Calculated properties

Pb2TiVO6 in I4mm was studied in r²SCAN+U, where its density equals 7.50 g/cm³ and its energy above competing phases equals 7 meV/atom.
Within r²SCAN+U, Ca2Ni3Mn2O12 in P-1 is found to have a density of 4.26 g/cm³ and an energy above competing phases of 62 meV/atom.
Within r2SCAN, MnCoAs in P4/nmm is found to have a density of 7.57 g/cm³, a cohesive energy of 3.94 eV/atom and a states at Fermi level of 0.466 per eV per atom.
tetragonal spinel cadmium manganite was studied in r²SCAN+U+rVV10, where its density equals 5.72 g/cm³ and its energy above competing phases equals -21 meV/atom.